DFT results

crystal; symmetry; case; functional; remark; E_surf [J m⁻²]
tetragonal CdSiSb2(110) surface; I-42d; -; r2SCAN+rVV10; -; 0.62
Ti2NbIn; Cmcm; (001) surface, 4.7 Å film; HSE12s; doubtful: it includes the strain energy of another functional's geometry; 1.81
monoclinic BaTe3O7(010) surface; P2_1/c; -; r2SCAN; -; 0.42
monoclinic K5Ag6TbCu2F32(001) surface; P2; -; r2SCAN; -; 0.89